Formula; Space group; Functional; Strongest infrared line [cm-1]; Strongest infrared line's intensity [km/mol]; Total infrared intensity [km/mol]; Highest polar longitudinal frequency [cm-1]
Sr2Sb2O2Te3; C2/m; r2SCAN+rVV10 and r2SCAN; 52; 1978; 6559; 592